First-principles data

1. Pd-Co-Pt-Ni compound PdCo2Pt5Ni2 [P2/m, #10]: LDA (VWN) (remark: another spin order may be lower) net magnetic moment 6.65 μB/formula unit
2. Mn-Co compound Mn3Co4 [I4/mmm, #139]: MS1 (remark: another spin order may be lower) magnetic moment 15.10 μB/formula unit
3. MnBO3 [C2/c, #15]: r2SCAN+U magnetic moment 4.0 μB/formula unit
4. gallium aluminum antimonide GaAlSb2 [P-4m2, #115]: HSE06 total spin moment 0.00 μB/formula unit
5. lithium chromium oxide Li2CrO3 [Fddd, #70]: r2SCAN+U magnetic moment per formula unit 0.00 μB
6. cobalt platinum carbide Co3PtC [Pm-3m, #221]: r²SCAN magnetic moment 5.66 μB per formula unit
7. V-Rh-Pd compound V3Rh4Pd [Pmma, #51]: r²SCAN net magnetic moment 0.00 μB per formula unit
8. TaMoS3Te [P3m1, #156]: LDA (VWN) total magnetic moment 0.00 μB/formula unit